When ScAu2Al (space group Fm-3m) is calculated with DFT-LDA, the volume of the conventional unit cell is 267.5 Å³ and the number of formula units Z is 4.
When magnesium ruthenium cobalt carbide (MgRu2CoC) (space group P4/mmm) is calculated with rev-vdW-DF2, the volume of the conventional unit cell is 61.35 Å³ and the number of formula units Z is 1.
We ran SevenNet-0 (machine-learned potential) on CrTiHfN3 (space group P3m1) and found that its volume of the conventional unit cell (6 atoms) is 61.75 Å³.
When Pb (space group Im-3m) is calculated with PBEsol+D3(BJ), the volume of the conventional unit cell (2 atoms) is 56.60 Å³ and the volume per atom is 28.30 Å³.
When rubidium copper indium fluoride (RbCuInF6) (space group Imma) is calculated with r2SCAN+U, the volume of the conventional unit cell (36 atoms) is 610.2 Å³ and the volume per atom is 16.95 Å³.
When Ta2Ti2CN (space group P-3m1) is calculated with r2SCAN+SOC, the volume of the conventional unit cell is 78.52 Å³ and the number of formula units Z is 1.
When CsH2As (space group C2) is calculated with DFT-LDA, the volume of the conventional unit cell (Z = 2) is 163.0 Å³ and the volume per atom is 20.38 Å³.
When RhNi3Pd2 intermetallic (space group P4/mmm) is calculated with DFT (PBEsol), the volume of the conventional unit cell (Z = 1) is 74.71 Å³.
When Fe6BGe2 (space group P-62m) is calculated with r2SCAN meta-GGA, the volume of the conventional unit cell is 102.4 Å³ and the number of atoms in the cell is 9.
When V2Si2O7 (space group P-1) is calculated with HSE06 hybrid DFT, the volume of the conventional unit cell (11 atoms) is 118.0 Å³.
When NaMgSiAs4P (space group I-4) is calculated with r2SCAN meta-GGA, the volume of the conventional unit cell (16 atoms) is 372.2 Å³.
We ran r2SCAN+U on iron fluoride (Fe2F7) (space group I4/mmm) and found that its volume of the conventional unit cell is 461.2 Å³, its number of atoms in the cell is 36 and its volume per atom is 12.81 Å³.
When C4H11NO4 (space group P2_1) is calculated with r2SCAN+rVV10, the volume of the conventional unit cell (80 atoms) is 591.2 Å³ and the volume per atom is 7.390 Å³.
When Fe2Pt (space group I4/mmm) is calculated with r2SCAN meta-GGA, the volume of the conventional unit cell (6 atoms) is 79.38 Å³.
When yttrium magnesium germanide (Y2MgGe2) (space group P4/mbm) is calculated with r2SCAN meta-GGA, the volume of the conventional unit cell (Z = 2) is 223.8 Å³.
We ran MACE-MPA-0 (machine-learned potential) on yttrium iron telluride (Y5FeTe4) (space group I4/m) and found that its volume of the conventional unit cell is 568.6 Å³ and its number of formula units Z is 2.
We ran r2SCAN+D4 on NbSeCl3 (space group P2/c) and found that its volume of the conventional unit cell (20 atoms) is 508.6 Å³ and its volume per atom is 25.43 Å³.
We ran r2SCAN meta-GGA on indium gallium nitride (InGa5N4) (space group Cm) and found that its volume of the conventional unit cell is 276.6 Å³, its number of formula units Z is 2 and its volume per atom is 13.83 Å³.
We ran r2SCAN meta-GGA on Zn2NiCu intermetallic (space group P4/mmm) and found that its volume of the conventional unit cell is 48.09 Å³, its number of atoms in the cell is 4 and its volume per atom is 12.02 Å³.
We ran DFT-LDA on cobalt nickel aluminum arsenide (CoNiAlAs) (space group Pmc2_1) and found that its volume of the conventional unit cell is 100.1 Å³, its number of formula units Z is 2 and its volume per atom is 12.51 Å³.
We ran MACE-MPA-0 (machine-learned potential) on rubidium potassium copper antimonide (Rb2KCu3Sb2) (space group R-3m) and found that its volume of the conventional unit cell (hexagonal axes, Z = 3) is 747.7 Å³.
We ran r2SCAN+U on DyNiPtO4 (space group P-1) and found that its volume of the conventional unit cell (Z = 2) is 157.6 Å³ and its volume per atom is 11.26 Å³.
We ran AM05 on MoCr2Al (space group Fm-3m) and found that its volume of the conventional unit cell is 211.3 Å³, its number of formula units Z is 4 and its volume per atom is 13.20 Å³.
We ran DFT (PBEsol) on InAl5N4As2 (space group R3) and found that its volume of the conventional unit cell (hexagonal axes, 36 atoms) is 568.3 Å³.
We ran r2SCAN+D4 on cubic perovskite RbZnF3 (space group Pm-3m) and found that its volume of the conventional unit cell is 68.84 Å³ and its number of formula units Z is 1.
We ran DFT (PBE) on lanthanum cobalt silicide (La2Co3Si2) (space group P2_1/c) and found that its volume of the conventional unit cell is 514.9 Å³ and its number of formula units Z is 4.
We ran r2SCAN meta-GGA on MnCo7 intermetallic (space group Im-3m) and found that its volume of the conventional unit cell is 180.5 Å³, its number of formula units Z is 2 and its volume per atom is 11.28 Å³.
When MgCdSn2P4 (space group I-4) is calculated with HSE06 hybrid DFT, the volume of the conventional unit cell is 403.2 Å³, the number of formula units Z is 2 and the volume per atom is 25.20 Å³.
We ran HSE06 hybrid DFT on rubidium sodium scandium sulfide (RbNa2Sc3S6) (space group Cm) and found that its volume of the conventional unit cell (Z = 2) is 530.3 Å³ and its volume per atom is 22.10 Å³.
We ran SCAN+rVV10 on lutetium scandium antimonide (LuScSb) (space group I4/mmm) and found that its volume of the conventional unit cell (Z = 4) is 286.6 Å³.
When cobalt nickel silicide (CoNi4Si10) (space group I4/m) is calculated with GFN1-xTB (tight binding) (remark: doubtful: it relaxed to a cell whose proportions differ from the given one's by over 8%), the volume of the conventional unit cell (30 atoms) is 445.1 Å³ and the volume per atom is 14.84 Å³.
We ran DFT (PBEsol) on ordered Hf0.4Zr0.6S2 (space group I4/mmm) and found that its volume of the conventional unit cell is 587.4 Å³ and its number of atoms in the cell is 30.